{"compound": "CsZr2Se4", "space_group": "P2_1/m, No. 11", "method": "r²SCAN+rVV10", "unit cell volume (14 atoms) [Å³]": 437.5}
{"compound": "BeIn5O8", "space_group": "F-43m", "method": "N12", "unit cell volume [Å³]": 701.0, "number of formula units Z": 4}
{"compound": "NaTl2ScF6", "space_group": "Fm-3m, No. 225", "method": "r2SCAN meta-GGA", "unit cell volume (Z = 4) [Å³]": 630.4}
{"compound": "α-lanthanum carbide", "method": "DFT (PBEsol)", "unit cell volume [Å³]": 98.81, "number of atoms in the cell": 6}
{"compound": "W2MoS2Se2Te2", "space_group": "P3m1, No. 156", "method": "DFT-LDA", "unit cell volume (Z = 1) [Å³]": 186.4, "volume per atom [Å³]": 20.72}
{"compound": "MnIrAl2", "space_group": "P4/mmm, No. 123", "method": "DFT (PBEsol)", "unit cell volume [Å³]": 51.47, "number of formula units Z": 1, "volume per atom [Å³]": 12.87}
{"compound": "FeNi5", "space_group": "P-3m1, No. 164", "method": "PET-OMat-S (machine-learned potential)", "unit cell volume [Å³]": 65.43, "number of formula units Z": 1, "volume per atom [Å³]": 10.91}
{"compound": "InBNAs", "space_group": "R3m, No. 160", "method": "PET-MAD-S 1.6 (machine-learned potential)", "unit cell volume (hexagonal axes, Z = 3) [Å³]": 178.1}
{"compound": "CoNi5In2", "space_group": "I4/mmm, No. 139", "method": "r2SCAN meta-GGA", "unit cell volume [Å³]": 204.9, "number of formula units Z": 2}
{"compound": "Pb3ZrNb2O9", "space_group": "P4mm, No. 99", "method": "MACE-MPA-0 (machine-learned potential)", "unit cell volume [Å³]": 216.5, "number of formula units Z": 1, "volume per atom [Å³]": 14.44}
{"compound": "FeMo5Co", "space_group": "Amm2", "method": "MACE-MPA-0 (machine-learned potential)", "unit cell volume (28 atoms) [Å³]": 406.6}
{"compound": "LaY", "space_group": "P-6m2, No. 187", "method": "r2SCAN meta-GGA", "unit cell volume (2 atoms) [Å³]": 71.08}
{"compound": "In5GaP6", "space_group": "C2", "method": "DFT (PBEsol)", "unit cell volume [Å³]": 586.2, "number of atoms in the cell": 24}
{"compound": "YInSe2", "space_group": "R-3m, No. 166", "method": "r2SCAN meta-GGA", "unit cell volume (hexagonal axes) [Å³]": 343.2, "number of atoms in the cell": 12}
{"compound": "Hf2MoAu", "space_group": "P4/mmm, No. 123", "method": "TPSS", "unit cell volume [Å³]": 74.32, "number of formula units Z": 1, "volume per atom [Å³]": 18.58}
{"compound": "ordered ZnSe0.75S0.25", "space_group": "I-42m, No. 121", "method": "r²SCAN+rVV10", "unit cell volume [Å³]": 345.8, "number of atoms in the cell": 16}
{"compound": "TaNTe", "space_group": "P4/nmm", "method": "r2SCAN meta-GGA", "unit cell volume (Z = 2) [Å³]": 150.8, "volume per atom [Å³]": 25.14}
{"compound": "Ca2FeSeCl4", "space_group": "P-1, No. 2", "method": "r²SCAN+U+rVV10", "unit cell volume (16 atoms) [Å³]": 426.6}
{"compound": "Hf3MoC4", "space_group": "Cmmm, No. 65", "method": "DFT (PBEsol)", "unit cell volume (Z = 2) [Å³]": 185.5}
{"compound": "LaAgSeSO8", "space_group": "P3m1, No. 156", "method": "PET-MAD-S 1.6 (machine-learned potential)", "unit cell volume [Å³]": 189.4, "number of formula units Z": 1, "volume per atom [Å³]": 15.79}
{"compound": "TiNiSb", "space_group": "F-43m", "method": "r²SCAN+rVV10", "unit cell volume [Å³]": 204.5, "number of atoms in the cell": 12, "volume per atom [Å³]": 17.04}
{"compound": "SrPtSn3", "space_group": "I4mm, No. 107", "method": "r2SCAN meta-GGA", "unit cell volume (Z = 2) [Å³]": 262.8, "volume per atom [Å³]": 26.28}
{"compound": "Sn8SSe3Te4", "space_group": "R-3m, No. 166", "method": "DFT (PBEsol)", "unit cell volume (hexagonal axes) [Å³]": 1346, "number of atoms in the cell": 48}
{"compound": "ZnCd2Te3", "space_group": "Cm, No. 8", "method": "PET-OMat-S (machine-learned potential)", "unit cell volume [Å³]": 407.4, "number of atoms in the cell": 12, "volume per atom [Å³]": 33.95}